Calculated properties

When TiAuGa (F-43m) (-2.4% biaxial strain in the (001) plane) is calculated with DFT-HSE06, the theoretical smallest direct gap is 1.176 eV. When BiIn2Sb (I-42d, tetragonal) is calculated with revPBE0 (remark: doubtful: the k-mesh, or the interpolation on it, may be too coarse), the theoretical smallest direct gap is 0.465 eV. We ran r2SCAN-L on Se2TeY2 (P-3m1, trigonal) (in the unit cell of Y2S2Te) and found that its theoretical smallest direct gap is 1.700 eV. We ran DFT-HSE06 on Cd2HgZn3S6 (P3m1) and found that its theoretical smallest direct gap is 1.903 eV and its hole mass (harmonic mean over directions) is 0.524 m_e. When HfIrLiSi (F-43m, cubic) is calculated with r2SCANh, the theoretical smallest direct gap is 3.166 eV. When the (010) facet of HfKO3 (C2/c, monoclinic) (d_slab = 11.4 Å) is calculated with DFT-HSE06, the theoretical smallest direct gap is 0.972 eV. When BeSb2 (P21/c, monoclinic) (at 5 GPa) is calculated with DFT-HSE06, the theoretical smallest direct gap is 1.090 eV and the hole mass (harmonic mean over directions) is 0.245 m_e. When Pb2Hg2SSe3 (Cm) is calculated with B3PW91, the theoretical smallest direct gap is 1.645 eV.